First-principles data

| formula | space group | method | result |
|---|---|---|---|
| Zn₂Te₂O₇ | P1 | DFT-r2SCAN | shortest Te–O distance 1.82 Å; shortest Zn–O distance 1.90 Å |
| LiTlTcF₆ | P-31c | DFT-r2SCAN | shortest Tc–F distance 1.94 Å; shortest Li–F distance 2.04 Å; shortest Tl–F distance 2.77 Å |
| KNaPo5 | Cm | r2SCAN+rVV10 | shortest Po–Po distance 3.06 Å; shortest Na–Po distance 3.46 Å; shortest K–Po distance 3.58 Å |
| Sc₆MgIn₅ | Immm | DFT-r2SCAN | shortest Sc–In distance 2.99 Å; shortest Sc–Mg distance 3.10 Å |